DFT results

Calculations on TiP2S8 in P-4n2 with r2SCAN+rVV10 yield a ⟨q_Bader⟩(Ti) of 1.78 e, a ⟨q_Bader⟩(P) of 1.64 e and a ⟨q_Bader⟩(S) of -0.63 e.
Calculations on Rb2MnU2S6 in C2/m with r2SCAN+rVV10 yield a ⟨q_Bader⟩(Rb) of 0.82 e, a ⟨q_Bader⟩(Mn) of 1.30 e, a ⟨q_Bader⟩(U) of 2.09 e and a ⟨q_Bader⟩(S) of -1.19 e.
Calculations on BaZr(BO3)2 in R-3 with DFT-r2SCAN yield a ⟨q_Bader⟩(Ba) of 1.69 e, a ⟨q_Bader⟩(Zr) of 2.76 e, a ⟨q_Bader⟩(B) of 2.42 e and a ⟨q_Bader⟩(O) of -1.55 e.
Calculations on ordered RhGa0.5Al0.5 in Pmma with DFT-r2SCAN yield a ⟨q_Bader⟩(Rh) of -1.37 e, a ⟨q_Bader⟩(Ga) of 0.65 e and a ⟨q_Bader⟩(Al) of 2.09 e.
With DFT-r2SCAN, we obtain for ZrZn16 in Cmcm a ⟨q_Bader⟩(Zr) of 1.34 e and a ⟨q_Bader⟩(Zn) of -0.08 e.
With DFT-r2SCAN, we obtain for CrMnFe in P-3m1 a ⟨q_Bader⟩(Cr) of 0.18 e, a ⟨q_Bader⟩(Mn) of 0.04 e and a ⟨q_Bader⟩(Fe) of -0.22 e.
With DFT-r2SCAN, we obtain for Pd5PtCu4 in P4/mmm a ⟨q_Bader⟩(Pd) of -0.18 e, a ⟨q_Bader⟩(Pt) of -0.14 e and a ⟨q_Bader⟩(Cu) of 0.25 e.
Calculations on MgTiZn4 in Pmmm with DFT-r2SCAN yield a ⟨q_Bader⟩(Mg) of 1.57 e, a ⟨q_Bader⟩(Ti) of 1.17 e and a ⟨q_Bader⟩(Zn) of -0.68 e.